{"formula": "Sb4SSe5", "sg": "#12", "xc": "r2SCAN+D4", "density of states within about 0.2 eV of the Fermi level [states/eV per atom]": 0.102}
{"formula": "iron", "sg": "#225", "case": "+1.5% [111] uniaxial strain, lateral dimensions fixed", "xc": "r2SCAN", "density of states within about 0.2 eV of the Fermi level [states/eV per atom]": 0.821, "mean Fermi velocity [10⁵ m/s]": 4.441, "spin polarisation near the Fermi level [%]": -67.24}